Calculated properties

Formula & Symmetry & Functional & Remark & Electron effective mass [m₀] \\
\hline
Al4S4BrClI2 & No. 1 & r2SCAN+D3(BJ) & doubtful & 0.55 \\